Simulation summary

Task: estimate the PBEsol result for Ta₂FeCoNi₄ (Cmmm).
Answer: magnetic moment 0.28 μB/atom